DFT results

With r2SCAN, we obtain for a Br atom occupying an O lattice site (Br_O) in Sc9In3O2 (space group P-3m1, No. 164) (1 in every 4 substituted) a density of states within about 0.4 eV of the Fermi level of 0.894 states/eV per atom.
With r²SCAN+rVV10, we obtain for glassy gallium magnesium indium tin oxide (Mg/(Ga+Mg+In+Sn) = 0.29, In/(Ga+Mg+In+Sn) = 0.28, Sn/(Ga+Mg+In+Sn) = 0.06) (remark: a learned potential made the glass) an electronic dielectric constant of 3.75 and a static dielectric constant of 13.8.
Calculations on BaRuF6 (space group R-3m) with HSE06 yield a largest spin moment on one atom of 1.678 μB.
Calculations on SrTi3(BO3)4 (space group C2, No. 5) with r²SCAN+U yield an energy above hull of 14 meV/atom and a density of 3.69 g/cm³.
Calculations on ScCo6As4 (space group P-6m2) with r2SCAN yield an elastic constant (C11) of 285 GPa, an elastic constant (C12) of 104 GPa, an elastic constant (C13) of 106 GPa, an elastic constant (C33) of 259 GPa and an elastic constant (C44) of 79.0 GPa.
Calculations on Cr3(PO4)2 (space group P-1, No. 2) with r²SCAN+U yield a shear modulus of 41.7 GPa, a Young's modulus of 105 GPa, a Poisson ratio of 0.26, a density of 3.71 g/cm³, a hydrostatic bulk modulus of 55.2 GPa and a universal anisotropy index of 3.6.
With r2SCAN, we obtain for Ti3Zn5 (space group I4/mmm) a plasma frequency of 3.39 eV, a rms Fermi velocity of 4.10 ×10⁵ m/s, a resistivity times mean free path of 18.7 ×10⁻¹⁶ Ω m², a lowest plasma frequency of 2.45 eV, a highest plasma frequency of 3.78 eV and a resistivity times mean free path along best axis of 15.5 ×10⁻¹⁶ Ω m².
Calculations on a disordered solid solution of As2S2.25O0.75 (space group P21/c, No. 14) with HSE06 (remark: The cell didn't keep the structure that is given, since its atoms lie 0.36 Å (rms) from their sites, so its values are those of a distorted form) yield a calculated band gap with spin-orbit coupling of 2.99 eV.
Calculations on Pb3Hg3S2Te4 (space group P4mm, No. 99) with vdW-DF2 (remark: doubtful) yield an extinction coefficient at 589 nm of 3.320.
Calculations on NaTl3Se2 (space group C2/m, No. 12) with r²SCAN+rVV10 yield a calculated band gap of 0.98 eV.
Calculations on MnV5O12 (space group C2, No. 5) with r2SCAN yield an energy above hull of 34 meV/atom, a cohesive energy of 5.89 eV/atom and a density of 3.44 g/cm³.
With a dielectric-dependent hybrid+SOC, we obtain for the interface of Sr0.5Ba0.5HfO3 with LaYO3, coherently strained to (001)-oriented Sr0.5Ba0.5HfO3 (remark: this method failed a lab check: barrier for electrons) an electron barrier from the first layer into the second of 1.194 eV.
Calculations on Ba2Au4Ga3Sb (space group P-4m2, No. 115) with r2SCAN yield a states at the Fermi level of 0.57 per eV per atom.
Calculations on Sr3Sc2O5Se (space group P4/mmm, No. 123) with r2SCAN yield a volume of 16.6 Å³ per atom.
Calculations on Li2MgCdCl6 (space group R3, No. 146) with HSE06 yield a calculated least direct gap of 5.46 eV and a calculated band gap with spin-orbit coupling of 5.37 eV.
With r2SCAN, we obtain for La3Mo4O16F (space group P-1) a mean Bader charge (La) of 2.32 e, a mean Bader charge (Mo) of 2.74 e, a mean Bader charge (O) of -1.07 e and a mean Bader charge (F) of -0.81 e.
With r2SCAN, we obtain for LuCoC (space group P42/mmc) a states at the Fermi level of 0.34 per eV per atom.
With DD-PBE0, we obtain for PSF3 (space group Pmn21, No. 31) (under an applied pressure of 0.5 GPa) a calculated smallest direct gap of 8.795 eV.
With PBEsol, we obtain for a neutral Cu antisite on the Zr site (Cu_Zr) in Cu2MnZrS4 (space group Fmm2, No. 42) (supercell size: 32 atoms, reference: pure elements) a defect formation energy of 3.61 eV.
With HSE06, we obtain for TlPdGaF6 (space group P312, No. 149) a calculated band gap of 3.77 eV.
Calculations on a neutral S vacancy in La2Fe2O3S2 (space group I4/mmm) (S-rich) with r2SCAN yield a unrelaxed formation energy of 4.13 eV and a change of net moment of 2 μB.
Calculations on AcMn2O6 (space group P-31m, No. 162) with r²SCAN+U yield a sizes of spin moments (with spin-orbit coupling, Mn) of 2.47 μB and a net spin moment (with spin-orbit coupling) of 5.02 μB per formula unit.
With GFN1-xTB (tight binding), we obtain for GaAl3As2P2 (space group Pm, No. 6) (uniaxial [010] strain of -3%) a volume of 21.5 Å³ per atom.
Calculations on SrCu4P2 (space group R-3m) with HSE06 yield a calculated band gap of 0.00 eV.